First-principles data

According to DFT-PBEsol, BiSbIn2O6 (Pmn21) (+2% uniaxial strain along [001], other dimensions held) has a strain-induced change in total energy of 3.207 meV/atom and a σ (uniaxial, tension positive) of 3.742 GPa. According to DFT-PBEsol, Pb3SnTe4 (C2/m) (+0.5% biaxial strain in the (001) plane) has a strain-induced change in total energy of 0.441 meV/atom and an avg. in-plane stress (+ = tension) of 0.436 GPa. According to PET-OMAD-S (machine-learned potential), AlB2-type NbB$_2$ (shear strain of +2.25% between the [1$\bar{1}$00] and [11$\bar{2}$0] directions) has a strain-induced change in total energy of 3.070 meV/atom and a shear stress of 4.791 GPa. According to DFT-r2SCAN, Hf2ScN (P63/mmc) (+3% biaxial strain in the (10-10) plane) (remark: doubtful) has a strain-induced change in total energy of 24.95 meV/atom. At the EAM (force field) level, Pt3CuAl2 (P3m1) (+3.6% biaxial strain in the (0001) plane) (remark: doubtful: it relaxed to a cell whose proportions differ from the given one's by over 8%) shows a strain-induced change in total energy of 31.42 meV/atom and an avg. in-plane stress (+ = tension) of 8.767 GPa. At the DFT (LDA) level, L12 Pd3Sn (Pm-3m) (-2% biaxial strain in the (001) plane) shows a strain-induced change in total energy of 9.435 meV/atom and an avg. in-plane stress (+ = tension) of -5.345 GPa. At the DFT-PBEsol level, rhombohedral Ga4 P4 S1 Zn1 (R3m, #160) (+1.5% biaxial (11$\bar{2}$0) strain at constant perpendicular cell length) shows a strain-induced change in total energy of 5.515 meV/atom and an avg. in-plane stress (+ = tension) of 2.856 GPa. According to MACE-MPA-0 (machine-learned potential), orthorhombic S1 Te2 Zn3 (C222, #21) (-0.75% isotropic strain within the (001) plane) has a strain-induced change in total energy of 0.593 meV/atom and an avg. in-plane stress (+ = tension) of -0.545 GPa. According to PET-OMAD-S (machine-learned potential), rhombohedral As6 Ga4 In3 Sb1 (R3m, #160) (+2% biaxial (0001) strain at constant perpendicular cell length) has a strain-induced change in total energy of 8.005 meV/atom and an avg. in-plane stress (+ = tension) of 2.405 GPa. According to DFT-PBEsol, monoclinic Br3 Cl1 H3 I2 Li3 (Cm, #8) (+1% biaxial (001) strain at constant perpendicular cell length) has a strain-induced change in total energy of 0.409 meV/atom and an avg. in-plane stress (+ = tension) of 0.260 GPa. According to DFT-PBEsol, trigonal C3 Si2 Ti1 (P3m1, #156) ([0001] axis strained by -3%, remaining dimensions unchanged) has a strain-induced change in total energy of 13.97 meV/atom and a σ (uniaxial, tension positive) of -13.35 GPa. At the DFT-r2SCAN level, orthorhombic Al2 In2 N1 P3 (Pmm2, #25) (-3% [010] uniaxial strain) shows a strain-induced change in total energy of 8.237 meV/atom and a σ (uniaxial, tension positive) of -4.470 GPa. At the PET-OMat-S (machine-learned potential) level, tetragonal Cu1 Mg2 Ru1 (P4/mmm, #123) (+3% isotropic strain within the (110) plane) shows a strain-induced change in total energy of 13.91 meV/atom and an avg. in-plane stress (+ = tension) of 4.786 GPa. According to DFT-r2SCAN, R-Nb$_2$O$_5$ ([010] axis strained by +2%, remaining dimensions unchanged) has a strain-induced change in total energy of 5.284 meV/atom and a σ (uniaxial, tension positive) of 5.983 GPa. According to r2SCAN+D3(BJ), trigonal ordered In$_{0.25}$Ga$_{0.75}$Te$_{0.75}$Se$_{0.25}$ (P3m1, #156) (-0.75% isotropic strain within the (0001) plane) has a strain-induced change in total energy of 1.016 meV/atom and an avg. in-plane stress (+ = tension) of -0.725 GPa. At the DFT-r2SCAN level, SnGe11 (C222) (-0.5% biaxial strain in the (010) plane) shows a strain-induced change in total energy of 0.584 meV/atom and an avg. in-plane stress (+ = tension) of -0.595 GPa. At the GFN1-xTB (tight binding) level, orthorhombic ordered Si$_{0.5}$Ge$_{0.25}$Sn$_{0.25}$ (Pmm2, #25) (+3% isotropic strain within the (001) plane) shows a strain-induced change in total energy of 11.65 meV/atom and an avg. in-plane stress (+ = tension) of 2.519 GPa. At the DFT-PBEsol level, trigonal Be3 S4 Te2 Zn3 (P3m1, #156) (-0.75% isotropic strain within the (0001) plane) shows a strain-induced change in total energy of 1.210 meV/atom and an avg. in-plane stress (+ = tension) of -1.234 GPa. According to PET-OMat-S (machine-learned potential), trigonal Hg2 Mg4 Se1 Te5 (P3m1, #156) ([11$\bar{2}$0] axis strained by +1.6%, remaining dimensions unchanged) has a strain-induced change in total energy of 1.395 meV/atom and a σ (uniaxial, tension positive) of 0.812 GPa. At the PET-MAD-S 1.6 (machine-learned potential) level, cubic perovskite SrSiO$_3$ (-2.4% [110] uniaxial strain) shows a strain-induced change in total energy of 7.642 meV/atom and a σ (uniaxial, tension positive) of -10.58 GPa. According to SCAN+rVV10, rhombohedral C2 Si1 Ti1 (R3m, #160) (-1% isotropic strain within the (0001) plane) has a strain-induced change in total energy of 3.357 meV/atom and an avg. in-plane stress (+ = tension) of -4.534 GPa. According to PET-OMAD-S (machine-learned potential), Ga2AlNP2 (I-4m2) (-2.4% biaxial strain in the (001) plane) has a strain-induced change in total energy of 8.709 meV/atom and an avg. in-plane stress (+ = tension) of -3.587 GPa. According to rigid-ion Morse (force field), Mg3Zn2O5 (R-3m) (+1.6% biaxial strain in the (0001) plane) has a strain-induced change in total energy of 5.205 meV/atom and an avg. in-plane stress (+ = tension) of 5.438 GPa. According to DFT-r2SCAN, SnSi3 (P-3m1) (+4.5% uniaxial strain along [0001]) has a strain-induced change in total energy of 24.39 meV/atom and a σ (uniaxial, tension positive) of 7.150 GPa.